DFT results

* triclinic Pd3As2O8 [P-1], at 300 K: r2SCAN cutoff frequency for 50% of the phonon heat transport in 100 nm grains 69 cm⁻¹, cutoff frequency for 90% of the phonon heat transport in 100 nm grains 168 cm⁻¹
* Sc3GaO6 [R-3], at 300 K: r2SCAN cutoff frequency for 50% of the phonon heat transport in 100 nm grains 111 cm⁻¹, cutoff frequency for 90% of the phonon heat transport in 100 nm grains 272 cm⁻¹
* monoclinic BiRbO2 [C2/c], at 300 K: r2SCAN cutoff frequency for 50% of the phonon heat transport in 100 nm grains 37 cm⁻¹, cutoff frequency for 90% of the phonon heat transport in 100 nm grains 352 cm⁻¹
* rhombohedral CrI3, at 600 K: r²SCAN+U+rVV10 cutoff frequency for 50% of the phonon heat transport in 100 nm grains 38 cm⁻¹, cutoff frequency for 90% of the phonon heat transport in 100 nm grains 86 cm⁻¹
* rhombohedral Ni3TeO6 [R3], at 300 K: r²SCAN+U cutoff frequency for 50% of the phonon heat transport in 100 nm grains 102 cm⁻¹, cutoff frequency for 90% of the phonon heat transport in 100 nm grains 189 cm⁻¹
* monoclinic GdSr2SbO6 [P2_1/c], at 300 K: r2SCAN cutoff frequency for 50% of the phonon heat transport in 100 nm grains 68 cm⁻¹, cutoff frequency for 90% of the phonon heat transport in 100 nm grains 206 cm⁻¹
* orthorhombic AlZnON [Pca2_1], at 300 K: r2SCAN cutoff frequency for 50% of the phonon heat transport in 100 nm grains 101 cm⁻¹, cutoff frequency for 90% of the phonon heat transport in 100 nm grains 307 cm⁻¹
* trigonal RuCoBiO6 [P312], at 600 K: r²SCAN+U cutoff frequency for 50% of the phonon heat transport in 100 nm grains 80 cm⁻¹, cutoff frequency for 90% of the phonon heat transport in 100 nm grains 317 cm⁻¹
* hexagonal Pt2MgBa3O9 [P6_3/mmc], at 300 K: r2SCAN cutoff frequency for 50% of the phonon heat transport in 100 nm grains 55 cm⁻¹, cutoff frequency for 90% of the phonon heat transport in 100 nm grains 174 cm⁻¹
* tetragonal Sn2ZnBeAs4 [I-42m], at 300 K: r2SCAN cutoff frequency for 50% of the phonon heat transport in 100 nm grains 67 cm⁻¹, cutoff frequency for 90% of the phonon heat transport in 100 nm grains 166 cm⁻¹
* orthorhombic CoMg3O4 [Cmmm], at 600 K: r²SCAN+U cutoff frequency for 50% of the phonon heat transport in 100 nm grains 187 cm⁻¹, cutoff frequency for 90% of the phonon heat transport in 100 nm grains 407 cm⁻¹
* cubic Cr4MnAgS8 [F-43m], at 600 K: r2SCAN cutoff frequency for 50% of the phonon heat transport in 100 nm grains 56 cm⁻¹, cutoff frequency for 90% of the phonon heat transport in 100 nm grains 178 cm⁻¹
* monoclinic Cu2LaO4 [C2/c], at 300 K: r2SCAN cutoff frequency for 50% of the phonon heat transport in 100 nm grains 79 cm⁻¹, cutoff frequency for 90% of the phonon heat transport in 100 nm grains 205 cm⁻¹
* trigonal Rh2LaO6 [P-31m], at 300 K: r2SCAN cutoff frequency for 50% of the phonon heat transport in 100 nm grains 85 cm⁻¹, cutoff frequency for 90% of the phonon heat transport in 100 nm grains 288 cm⁻¹
* monoclinic VCsS2 [C2/c], at 300 K: r²SCAN+rVV10 cutoff frequency for 50% of the phonon heat transport in 100 nm grains 109 cm⁻¹, cutoff frequency for 90% of the phonon heat transport in 100 nm grains 321 cm⁻¹
* trigonal Er2O2CN2 [P-3m1], at 300 K: r2SCAN cutoff frequency for 50% of the phonon heat transport in 100 nm grains 91 cm⁻¹, cutoff frequency for 90% of the phonon heat transport in 100 nm grains 186 cm⁻¹
* tetragonal Bi2Sr3BaO [I4mm], at 600 K: r²SCAN+rVV10 cutoff frequency for 50% of the phonon heat transport in 100 nm grains 46 cm⁻¹, cutoff frequency for 90% of the phonon heat transport in 100 nm grains 133 cm⁻¹
* Ba3MgUS6 [R-3c], at 300 K: r²SCAN+rVV10 cutoff frequency for 50% of the phonon heat transport in 100 nm grains 47 cm⁻¹, cutoff frequency for 90% of the phonon heat transport in 100 nm grains 143 cm⁻¹
* orthorhombic In2CaO4 [Cmcm], at 300 K: r2SCAN cutoff frequency for 50% of the phonon heat transport in 100 nm grains 101 cm⁻¹, cutoff frequency for 90% of the phonon heat transport in 100 nm grains 277 cm⁻¹
* monoclinic LaAsO3 [P2_1/m], at 300 K: r2SCAN cutoff frequency for 50% of the phonon heat transport in 100 nm grains 92 cm⁻¹, cutoff frequency for 90% of the phonon heat transport in 100 nm grains 456 cm⁻¹
* monoclinic MnNiS4 [C2/m], at 300 K: r²SCAN+rVV10 cutoff frequency for 50% of the phonon heat transport in 100 nm grains 105 cm⁻¹, cutoff frequency for 90% of the phonon heat transport in 100 nm grains 176 cm⁻¹
* orthorhombic RhInZnO4 [Imma], at 300 K: r2SCAN cutoff frequency for 50% of the phonon heat transport in 100 nm grains 87 cm⁻¹, cutoff frequency for 90% of the phonon heat transport in 100 nm grains 218 cm⁻¹
* monoclinic SnSr2SbAs [P2_1/m], at 600 K: r²SCAN+rVV10 cutoff frequency for 50% of the phonon heat transport in 100 nm grains 38 cm⁻¹, cutoff frequency for 90% of the phonon heat transport in 100 nm grains 86 cm⁻¹
* tetragonal PaAcS4 [P4/mmm], at 600 K: r²SCAN+rVV10 cutoff frequency for 50% of the phonon heat transport in 100 nm grains 59 cm⁻¹, cutoff frequency for 90% of the phonon heat transport in 100 nm grains 211 cm⁻¹
* monoclinic Ag5YBa2S6 [C2/m], at 300 K: r2SCAN cutoff frequency for 50% of the phonon heat transport in 100 nm grains 44 cm⁻¹, cutoff frequency for 90% of the phonon heat transport in 100 nm grains 149 cm⁻¹
* orthorhombic La4O4S3 [Amm2], at 600 K: r2SCAN cutoff frequency for 50% of the phonon heat transport in 100 nm grains 67 cm⁻¹, cutoff frequency for 90% of the phonon heat transport in 100 nm grains 324 cm⁻¹
* rhombohedral SnZnAsP [R3m], at 300 K: r2SCAN cutoff frequency for 50% of the phonon heat transport in 100 nm grains 65 cm⁻¹, cutoff frequency for 90% of the phonon heat transport in 100 nm grains 105 cm⁻¹
* Au2Ga2Se3S [C2], at 600 K: r2SCAN cutoff frequency for 50% of the phonon heat transport in 100 nm grains 23 cm⁻¹, cutoff frequency for 90% of the phonon heat transport in 100 nm grains 110 cm⁻¹
* tetragonal Ca2Ba2As2O [I4/mmm], at 300 K: r²SCAN+rVV10 cutoff frequency for 50% of the phonon heat transport in 100 nm grains 69 cm⁻¹, cutoff frequency for 90% of the phonon heat transport in 100 nm grains 279 cm⁻¹
* Sr2HoSbO6 [P21/c], at 300 K: r2SCAN cutoff frequency for 50% of the phonon heat transport in 100 nm grains 71 cm⁻¹, cutoff frequency for 90% of the phonon heat transport in 100 nm grains 212 cm⁻¹
* Sr2Sb2O5 [Pnma], at 300 K: r2SCAN cutoff frequency for 50% of the phonon heat transport in 100 nm grains 48 cm⁻¹, cutoff frequency for 90% of the phonon heat transport in 100 nm grains 170 cm⁻¹
* hexagonal MnK6Se4 [P6_3mc], at 300 K: r²SCAN+rVV10 cutoff frequency for 50% of the phonon heat transport in 100 nm grains 37 cm⁻¹, cutoff frequency for 90% of the phonon heat transport in 100 nm grains 97 cm⁻¹